hybrid DFT (HSE06) predicts that substitutional Eu on the Si site in melt-quenched amorphous Si2N2O (mean value for the sites sampled) (remark: this method missed its lab check in oxides; a learned potential made the glass) has an unrelaxed charge transition level from E_VBM, -1 → -2 in the -1 geometry of 4.33 eV, a vertical defect level below E_c, charge state -1 to -2 of 0.36 eV, an unrelaxed charge transition level from E_VBM, -2 → -1 in the -2 geometry of 2.65 eV and a vertical defect level below E_c, charge state -2 to -1 of 2.03 eV.
hybrid DFT (HSE06) predicts that Pt on Si's site in amorphous Si4O5N2 (mean over sites) (remark: this method missed its lab check in oxides; a learned potential made the glass; HSE06 spreads holes too much in silica) has an unrelaxed charge transition level from E_VBM, 0 → -1 in the 0 geometry of 2.99 eV, a vertical defect level below E_c, charge state 0 to -1 of 2.43 eV, an unrelaxed charge transition level from E_VBM, -1 → -2 in the -1 geometry of 4.29 eV, a vertical defect level below E_c, charge state -1 to -2 of 1.16 eV, an unrelaxed charge transition level from E_VBM, -2 → -1 in the -2 geometry of 2.21 eV and a vertical defect level below E_c, charge state -2 to -1 of 3.24 eV.